DFT results

Within derived from diffusion Monte Carlo on cohesion (with LDA's fixed nodes) and from the RPA on formation and cohesion (on r2SCAN's orbitals), ordered MgSiAs₀.₅P₁.₅ (C2) is found to have a RPA underestimation of the cohesive energy of 0.15 eV/atom.
Within derived from diffusion Monte Carlo on cohesion (with LDA's fixed nodes) and from the RPA on formation and cohesion (on r2SCAN's orbitals), Ba2 O5 S1 (I4/mcm) is found to have a RPA underestimation of the cohesive energy of 0.23 eV/atom.
Within derived from diffusion Monte Carlo on cohesion (with LDA's fixed nodes) and from the RPA on formation and cohesion (on r2SCAN's orbitals), As2 Se5 (Fdd2) is found to have a RPA underestimation of the cohesive energy of 0.11 eV/atom.